Calculated properties

Q: What does r²SCAN give for ZrPd2Bi (P4/mmm)?
A: The principal component of the electric field gradient at the zirconium site is 4.36 ×10²¹ V/m², the zirconium electric field gradient (EFG) asymmetry parameter is 0.00, the unsigned quadrupole coupling constant (QCC) of Zr is 18.5 MHz, the maximum zirconium nuclear quadrupole resonance (NQR) frequency is 5.56 MHz, the principal component of the electric field gradient at the palladium site is -7.98 ×10²¹ V/m² and the palladium electric field gradient (EFG) asymmetry parameter is 0.00.

Q: What does r²SCAN+rVV10 give for AuRb8I4Br3 (#166)?
A: The principal component of the electric field gradient at the bromine site is -1.34 ×10²¹ V/m², the bromine electric field gradient (EFG) asymmetry parameter is 0.02, the unsigned quadrupole coupling constant (QCC) of Br is 10.0 MHz and the maximum bromine nuclear quadrupole resonance (NQR) frequency is 5.01 MHz.

Q: What does r²SCAN give for Ga6CuY (#123)?
A: The principal component of the electric field gradient at the yttrium site is 0.57 ×10²¹ V/m², the yttrium electric field gradient (EFG) asymmetry parameter is 0.00, the principal component of the electric field gradient at the copper site is 1.68 ×10²¹ V/m², the copper electric field gradient (EFG) asymmetry parameter is 0.00, the unsigned quadrupole coupling constant (QCC) of Cu is 8.94 MHz and the maximum copper nuclear quadrupole resonance (NQR) frequency is 4.47 MHz.

Task: estimate the r²SCAN+rVV10 result for C14H8CuF4O5 (#2).
Answer: principal component of the electric field gradient at the copper site -15.9 ×10²¹ V/m², copper electric field gradient (EFG) asymmetry parameter 0.01, unsigned quadrupole coupling constant (QCC) of Cu 84.7 MHz and maximum copper nuclear quadrupole resonance (NQR) frequency 42.4 MHz

Q: What does r²SCAN give for melilite-type Be2Eu2SiO7?
A: The principal component of the electric field gradient at the beryllium site is -0.41 ×10²¹ V/m², the beryllium electric field gradient (EFG) asymmetry parameter is 0.65, the unsigned quadrupole coupling constant (QCC) of Be is 0.530 MHz, the maximum beryllium nuclear quadrupole resonance (NQR) frequency is 0.283 MHz, the principal component of the electric field gradient at the silicon site is 0.75 ×10²¹ V/m² and the silicon electric field gradient (EFG) asymmetry parameter is 0.00.

Q: What does r²SCAN give for GaAg3Ca2Ge4 (#115)?
A: The principal component of the electric field gradient at the calcium site is 1.24 ×10²¹ V/m², the calcium electric field gradient (EFG) asymmetry parameter is 0.37, the unsigned quadrupole coupling constant (QCC) of Ca is 1.23 MHz, the maximum calcium nuclear quadrupole resonance (NQR) frequency is 0.259 MHz, the principal component of the electric field gradient at the gallium site is -3.17 ×10²¹ V/m² and the gallium electric field gradient (EFG) asymmetry parameter is 0.00.

Q: What does r²SCAN give for RaHfP2O8 (#12)?
A: The principal component of the electric field gradient at the phosphorus site is -2.76 ×10²¹ V/m² and the phosphorus electric field gradient (EFG) asymmetry parameter is 0.07.

Q: What does r²SCAN give for Sc4Ni2Cu (R-3m)?
A: The principal component of the electric field gradient at the nickel site is 0.98 ×10²¹ V/m², the nickel electric field gradient (EFG) asymmetry parameter is 0.00, the unsigned quadrupole coupling constant (QCC) of Ni is 3.83 MHz, the maximum nickel nuclear quadrupole resonance (NQR) frequency is 1.92 MHz, the principal component of the electric field gradient at the copper site is 0.20 ×10²¹ V/m² and the copper electric field gradient (EFG) asymmetry parameter is 0.00.

Task: estimate the r²SCAN result for In2Nb4CN (#164).
Answer: principal component of the electric field gradient at the indium site -20.9 ×10²¹ V/m², indium electric field gradient (EFG) asymmetry parameter 0.00, unsigned quadrupole coupling constant (QCC) of In 390 MHz, maximum indium nuclear quadrupole resonance (NQR) frequency 65.0 MHz, principal component of the electric field gradient at the carbon site 0.11 ×10²¹ V/m² and carbon electric field gradient (EFG) asymmetry parameter 0.00

Task: estimate the r²SCAN result for GaTaRh2 (#139).
Answer: principal component of the electric field gradient at the rhodium site -2.77 ×10²¹ V/m², rhodium electric field gradient (EFG) asymmetry parameter 0.00, principal component of the electric field gradient at the tantalum site -6.29 ×10²¹ V/m², tantalum electric field gradient (EFG) asymmetry parameter 0.00, unsigned quadrupole coupling constant (QCC) of Ta 482 MHz and maximum tantalum nuclear quadrupole resonance (NQR) frequency 103 MHz

Task: estimate the r²SCAN result for La5CuIn4 (P4/mmm).
Answer: principal component of the electric field gradient at the copper site 0.88 ×10²¹ V/m², copper electric field gradient (EFG) asymmetry parameter 0.00, unsigned quadrupole coupling constant (QCC) of Cu 4.70 MHz and maximum copper nuclear quadrupole resonance (NQR) frequency 2.35 MHz

Task: estimate the r²SCAN result for ScPd6In8 (R-3).
Answer: principal component of the electric field gradient at the scandium site 6.28 ×10²¹ V/m², scandium electric field gradient (EFG) asymmetry parameter 0.00, unsigned quadrupole coupling constant (QCC) of Sc 33.4 MHz, maximum scandium nuclear quadrupole resonance (NQR) frequency 7.16 MHz, principal component of the electric field gradient at the palladium site 3.73 ×10²¹ V/m² and palladium electric field gradient (EFG) asymmetry parameter 0.41

Task: estimate the r²SCAN result for antiperovskite Mg3SbN.
Answer: principal component of the electric field gradient at the magnesium site -3.87 ×10²¹ V/m², magnesium electric field gradient (EFG) asymmetry parameter 0.00, unsigned quadrupole coupling constant (QCC) of Mg 18.6 MHz, maximum magnesium nuclear quadrupole resonance (NQR) frequency 5.58 MHz, principal component of the electric field gradient at the antimony site 0.00 ×10²¹ V/m² and principal component of the electric field gradient at the nitrogen site 0.00 ×10²¹ V/m²

Q: What does r²SCAN+rVV10 give for AuPdTe4 (#10)?
A: The principal component of the electric field gradient at the palladium site is 1.59 ×10²¹ V/m², the unsigned quadrupole coupling constant (QCC) of Pd is 25.4 MHz and the maximum palladium nuclear quadrupole resonance (NQR) frequency is 7.56 MHz.

Task: estimate the r²SCAN result for HfRuGa (P-62m).
Answer: principal component of the electric field gradient at the hafnium site 9.19 ×10²¹ V/m², hafnium electric field gradient (EFG) asymmetry parameter 0.44, unsigned quadrupole coupling constant (QCC) of Hf 749 MHz, maximum hafnium nuclear quadrupole resonance (NQR) frequency 157 MHz, principal component of the electric field gradient at the ruthenium site 7.55 ×10²¹ V/m² and ruthenium electric field gradient (EFG) asymmetry parameter 0.07

Q: What does r²SCAN give for Mg6GaO8 (Fm-3m)?
A: The principal component of the electric field gradient at the magnesium site is 0.45 ×10²¹ V/m², the magnesium electric field gradient (EFG) asymmetry parameter is 0.22, the unsigned quadrupole coupling constant (QCC) of Mg is 2.14 MHz, the maximum magnesium nuclear quadrupole resonance (NQR) frequency is 0.637 MHz and the principal component of the electric field gradient at the gallium site is 0.00 ×10²¹ V/m².

Q: What does r²SCAN+rVV10 give for CrPSe4 (#12)?
A: The principal component of the electric field gradient at the chromium site is -2.52 ×10²¹ V/m², the chromium electric field gradient (EFG) asymmetry parameter is 0.20, the unsigned quadrupole coupling constant (QCC) of Cr is 9.16 MHz, the maximum chromium nuclear quadrupole resonance (NQR) frequency is 4.61 MHz, the principal component of the electric field gradient at the phosphorus site is 2.10 ×10²¹ V/m² and the phosphorus electric field gradient (EFG) asymmetry parameter is 0.67.

Q: What does r²SCAN give for GaZn2BaP (#107)?
A: The principal component of the electric field gradient at the barium site is 4.73 ×10²¹ V/m², the barium electric field gradient (EFG) asymmetry parameter is 0.00, the unsigned quadrupole coupling constant (QCC) of Ba is 27.0 MHz, the maximum barium nuclear quadrupole resonance (NQR) frequency is 13.5 MHz, the principal component of the electric field gradient at the zinc site is -3.96 ×10²¹ V/m² and the zinc electric field gradient (EFG) asymmetry parameter is 0.80.

Task: estimate the r²SCAN result for Zr3Hf4 (#176).
Answer: principal component of the electric field gradient at the zirconium site 5.26 ×10²¹ V/m², zirconium electric field gradient (EFG) asymmetry parameter 0.13, unsigned quadrupole coupling constant (QCC) of Zr 22.4 MHz and maximum zirconium nuclear quadrupole resonance (NQR) frequency 6.70 MHz

Task: estimate the r²SCAN+rVV10 result for Bi6PtPd2 (#162).
Answer: principal component of the electric field gradient at the bismuth site 17.1 ×10²¹ V/m², bismuth electric field gradient (EFG) asymmetry parameter 0.07, unsigned quadrupole coupling constant (QCC) of Bi 175 MHz and maximum bismuth nuclear quadrupole resonance (NQR) frequency 29.1 MHz

Task: estimate the r²SCAN+U result for WSrF5 (#15).
Answer: principal component of the electric field gradient at the strontium site -4.53 ×10²¹ V/m², strontium electric field gradient (EFG) asymmetry parameter 0.74, unsigned quadrupole coupling constant (QCC) of Sr 33.4 MHz, maximum strontium nuclear quadrupole resonance (NQR) frequency 5.31 MHz, principal component of the electric field gradient at the tungsten site -22.7 ×10²¹ V/m² and tungsten electric field gradient (EFG) asymmetry parameter 0.99

Q: What does r²SCAN give for AlNiSrSi2 (#119)?
A: The principal component of the electric field gradient at the strontium site is 0.32 ×10²¹ V/m², the strontium electric field gradient (EFG) asymmetry parameter is 0.00, the unsigned quadrupole coupling constant (QCC) of Sr is 2.40 MHz, the maximum strontium nuclear quadrupole resonance (NQR) frequency is 0.399 MHz, the principal component of the electric field gradient at the nickel site is -0.41 ×10²¹ V/m² and the nickel electric field gradient (EFG) asymmetry parameter is 0.00.

Q: What does r²SCAN+U give for Sr4MnF10 (I4/m)?
A: The principal component of the electric field gradient at the strontium site is 1.62 ×10²¹ V/m², the strontium electric field gradient (EFG) asymmetry parameter is 0.75, the unsigned quadrupole coupling constant (QCC) of Sr is 12.0 MHz, the maximum strontium nuclear quadrupole resonance (NQR) frequency is 1.90 MHz, the principal component of the electric field gradient at the manganese site is 0.033 ×10²¹ V/m² and the manganese electric field gradient (EFG) asymmetry parameter is 0.00.

Task: estimate the r²SCAN+rVV10 result for InCa2Br5 (#63).
Answer: principal component of the electric field gradient at the calcium site 0.86 ×10²¹ V/m², calcium electric field gradient (EFG) asymmetry parameter 0.41, unsigned quadrupole coupling constant (QCC) of Ca 0.848 MHz, maximum calcium nuclear quadrupole resonance (NQR) frequency 0.179 MHz, principal component of the electric field gradient at the indium site 3.95 ×10²¹ V/m² and indium electric field gradient (EFG) asymmetry parameter 0.51

Task: estimate the r²SCAN+U result for FeBaK2O4 (#82).
Answer: principal component of the electric field gradient at the oxygen site -7.07 ×10²¹ V/m², oxygen electric field gradient (EFG) asymmetry parameter 0.85, unsigned quadrupole coupling constant (QCC) of O 4.38 MHz and maximum oxygen nuclear quadrupole resonance (NQR) frequency 1.19 MHz

Task: estimate the r²SCAN result for Ga2Ru2LaB (#123).
Answer: principal component of the electric field gradient at the boron site 1.69 ×10²¹ V/m², boron electric field gradient (EFG) asymmetry parameter 0.00, unsigned quadrupole coupling constant (QCC) of B 1.66 MHz and maximum boron nuclear quadrupole resonance (NQR) frequency 0.830 MHz

Task: estimate the r²SCAN result for AuNi2Sr2 (#71).
Answer: principal component of the electric field gradient at the strontium site -5.60 ×10²¹ V/m², strontium electric field gradient (EFG) asymmetry parameter 0.66, unsigned quadrupole coupling constant (QCC) of Sr 41.3 MHz, maximum strontium nuclear quadrupole resonance (NQR) frequency 6.63 MHz, principal component of the electric field gradient at the nickel site 2.92 ×10²¹ V/m² and nickel electric field gradient (EFG) asymmetry parameter 0.07

Task: estimate the r²SCAN result for Pd2SrAs2 (#139).
Answer: principal component of the electric field gradient at the strontium site -2.20 ×10²¹ V/m², strontium electric field gradient (EFG) asymmetry parameter 0.00, unsigned quadrupole coupling constant (QCC) of Sr 16.2 MHz, maximum strontium nuclear quadrupole resonance (NQR) frequency 2.70 MHz, principal component of the electric field gradient at the arsenic site -13.9 ×10²¹ V/m² and arsenic electric field gradient (EFG) asymmetry parameter 0.00

Task: estimate the r²SCAN result for sodalite-type Li4Be3P3O12Br.
Answer: principal component of the electric field gradient at the lithium site 0.041 ×10²¹ V/m², lithium electric field gradient (EFG) asymmetry parameter 0.00, unsigned quadrupole coupling constant (QCC) of Li 0.040 MHz, maximum lithium nuclear quadrupole resonance (NQR) frequency 0.020 MHz, principal component of the electric field gradient at the beryllium site -0.068 ×10²¹ V/m² and beryllium electric field gradient (EFG) asymmetry parameter 0.00

Task: estimate the r²SCAN result for PtRh2Ta2 (#12).
Answer: principal component of the electric field gradient at the tantalum site 1.88 ×10²¹ V/m², unsigned quadrupole coupling constant (QCC) of Ta 144 MHz, maximum tantalum nuclear quadrupole resonance (NQR) frequency 30.3 MHz, principal component of the electric field gradient at the rhodium site -3.26 ×10²¹ V/m² and rhodium electric field gradient (EFG) asymmetry parameter 0.07

Q: What does r²SCAN give for BaSeF6 (#166)?
A: The principal component of the electric field gradient at the fluorine site is 11.6 ×10²¹ V/m² and the fluorine electric field gradient (EFG) asymmetry parameter is 0.35.

Task: estimate the r²SCAN result for GdCrON (Pca21).
Answer: principal component of the electric field gradient at the nitrogen site -0.72 ×10²¹ V/m², nitrogen electric field gradient (EFG) asymmetry parameter 0.72, unsigned quadrupole coupling constant (QCC) of N 0.358 MHz and maximum nitrogen nuclear quadrupole resonance (NQR) frequency 0.333 MHz